Calculated properties

With PBE0, we obtain for a vacant O site adjacent to a Ga-on-Zn antisite defect in InGaZnO₄ [No. 10] (alloy with ordered site occupancy) a trap level Et − Ev (3+/1+) of 2.57 eV. With r²SCAN, we obtain for lanarkite-type Pb₂O(SeO₄) a distance to the convex hull of 0.0 meV/atom, an E_coh of 3.91 eV per atom, a crystallographic density Dx of 7.17 g/cc and a heat of formation with spin-orbit effects included of -1.041 eV per atom. Calculations on GeSe₂ [No. 72] with HSE06 + spin-orbit coupling yield a σaa/τ at zero doping and T = 900 K of 0.00012 ×10¹⁸ per Ω m s, an undoped electrical conductivity over relaxation time along the b axis at 900 K of 0.00013 ×10¹⁸ per Ω m s and an intrinsic σ/τ along c at 900 K of 0.00011 ×10¹⁸ per Ω m s. With r²SCAN, we obtain for Sc₂MgPd₅ [No. 55] an electric field gradient Vzz at Sc of -0.57 ×10²¹ V/m², a scandium electric field gradient (EFG) asymmetry parameter of 0.40, a magnitude of the Sc quadrupole coupling constant of 3.05 MHz, a maximum scandium nuclear quadrupole resonance (NQR) frequency of 0.642 MHz, an electric field gradient Vzz at Mg of 0.82 ×10²¹ V/m² and a magnesium electric field gradient (EFG) asymmetry parameter of 0.18.